BaPdInGa intermetallic (R3m) was studied in PBEsol, where its conventional cell volume (hexagonal axes) equals 312.4 Å³ and its number of formula units Z equals 3. Within LDA, AlSiTe3 (C2/m) is found to have a conventional cell volume of 562.1 Å³ and a number of atoms in the cell of 20. Within HSE06, Sc2NbMo3 intermetallic (R-3m) is found to have a conventional cell volume (hexagonal axes, 18 atoms) of 332.5 Å³. Within LDA, the tin platinum telluride SnPtTe4 (Imma) is found to have a conventional cell volume of 694.8 Å³, a number of atoms in the cell of 24 and a volume per atom of 28.95 Å³. Within SevenNet-l3i5 (machine-learned potential), LaPdHgGa2 intermetallic (I-4m2) is found to have a conventional cell volume of 213.3 Å³, a number of formula units Z of 2 and a volume per atom of 21.33 Å³. Within r2SCAN+rVV10, the lithium protactinium chloride Li2PaCl6 (P-31c) is found to have a conventional cell volume of 425.9 Å³ and a number of atoms in the cell of 18. WCoAl5 intermetallic (P4/mmm) was studied in optB86b-vdW, where its conventional cell volume equals 104.3 Å³, its number of formula units Z equals 1 and its volume per atom equals 14.91 Å³. Within HSE06, the magnesium lead sulfide Mg2PbS3 (P-3m1) is found to have a conventional cell volume of 122.5 Å³ and a number of formula units Z of 1. Within SCAN, ordered YAs0.5P0.5 (P4/mmm) is found to have a conventional cell volume of 94.90 Å³ and a number of atoms in the cell of 4. Sn3FeNi12 intermetallic (P4/mmm) was studied in PBEsol, where its conventional cell volume (Z = 1) equals 191.8 Å³. Within r2SCAN, W2Co3Al3 (P4mm) is found to have a conventional cell volume (8 atoms) of 104.1 Å³. the lead manganese oxide Pb2MnO4 (P-421c) was studied in HSE06, where its conventional cell volume equals 855.7 Å³ and its number of atoms in the cell equals 56. Within LDA, Cr (Im-3m) is found to have a conventional cell volume (2 atoms) of 21.59 Å³. Within PET-OMat-S (machine-learned potential), the hafnium tantalum carbide HfTaC2 (R-3m) is found to have a conventional cell volume (hexagonal axes, Z = 3) of 141.7 Å³. the strontium iron iridium oxide Sr3FeIrO6 (R-3c) was studied in PBEsol, where its conventional cell volume (hexagonal axes) equals 872.0 Å³ and its number of atoms in the cell equals 66. Within PBEsol, W2CuPt intermetallic (Pmm2) is found to have a conventional cell volume (Z = 1) of 57.69 Å³ and a volume per atom of 14.42 Å³. the barium nickel tungsten oxide Ba2NiWO6 (Fm-3m) was studied in r2SCAN+rVV10, where its conventional cell volume (40 atoms) equals 519.6 Å³. the lithium lanthanum molybdenum oxide LiLaMo2O8 (I-4) was studied in LAK, where its conventional cell volume equals 328.4 Å³, its number of atoms in the cell equals 24 and its volume per atom equals 13.68 Å³. BiCaAsO6 (P312) was studied in revTPSS, where its conventional cell volume equals 121.4 Å³ and its number of atoms in the cell equals 9. 4H-Ag (P63/mmc) was studied in SevenNet-0 (machine-learned potential), where its conventional cell volume equals 72.38 Å³, its number of atoms in the cell equals 4 and its volume per atom equals 18.09 Å³. SnHfGe2O8 (P2/m) was studied in PBEsol, where its conventional cell volume equals 130.3 Å³ and its number of formula units Z equals 1. Within r2SCAN+rVV10, the gallium aluminum molybdenum telluride GaAl2MoTe6 (C2) is found to have a conventional cell volume of 2518 Å³, a number of atoms in the cell of 80 and a volume per atom of 31.48 Å³. TlBi2O4F (C2/m) was studied in r2SCAN, where its conventional cell volume equals 234.7 Å³ and its number of atoms in the cell equals 16. Within PBEsol, double perovskite TaLa2NaO6 is found to have a conventional cell volume of 274.0 Å³, a number of formula units Z of 2 and a volume per atom of 13.70 Å³.